Simulation summary

Formula	Space group	System	Functional	Remark	Result
TaBa$_{2}$TlO$_{6}$	I4/m	-	r2SCAN meta-GGA	-	average atomic basin volume of thallium from Bader analysis 14.5 Å³; average atomic basin volume of barium from Bader analysis 22.6 Å³; average atomic basin volume of tantalum from Bader analysis 8.9 Å³; average atomic basin volume of oxygen from Bader analysis 13.5 Å³
ordered Si$_{0.75}$Ge$_{0.25}$O$_{2}$	P2	-	r2SCAN meta-GGA	-	density 4.923 g/cc; mean nearest-neighbour distance 1.770 Å; lattice parameter a 4.132 Å; unit-cell parameter b 5.106 Å; cell parameter along the c axis 4.555 Å; lattice parameter β (conventional cell) 90.65 degrees
ordered Ga$_{0.2}$Al$_{0.8}$As$_{0.4}$Sb$_{0.6}$	R3m	point defect $\mathrm{Zn_{Ga}}$, 25% Zn doping	EV93	doubtful: the moment doesn't fit the electron count, so bands are partly filled on this k-mesh	calculated largest gap near E$_{F}$ 0.456 eV; calculated E$_{LUMO}$ − E$_{HOMO}$ 0.000 eV
SrB$_{6}$(111) slab	Pm-3m	top layer 3 B, then Sr	r2SCAN meta-GGA	-	scalar surface stress ½ Tr f (positive if tensile) 0.2 N/m
amorphous Zr$_{80}$B$_{20}$	-	-	r2SCAN meta-GGA	a learned potential made the glass	density 6.299 g/cc; average CN 11.723; mean bond length 3.024 Å; E$_{form}$ -0.091 eV per atom
IrRh$_{2}$La$_{6}$	P2$_{1}$/c	-	r2SCAN meta-GGA	-	calculated fundamental gap including spin–orbit effects 0.00 eV
C-type Sc$_{2}$O$_{3}$	-	$\mathrm{Zr_{Sc}}$–$\mathrm{Mg_{Sc}}$	HSE06 hybrid DFT	-	trap level E$_{t}$ − E$_{v}$ (+/0) 0.47 eV; trap depth E$_{c}$ − E$_{t}$ (+/0) 5.23 eV; trap level E$_{t}$ − E$_{v}$ (0/2−) 5.42 eV; trap depth E$_{c}$ − E$_{t}$ (0/2−) 0.27 eV
ordered HgTe$_{0.8}$Se$_{0.2}$	R3m	-	HSE06 hybrid DFT	-	calculated fundamental gap including spin–orbit effects 0.00 eV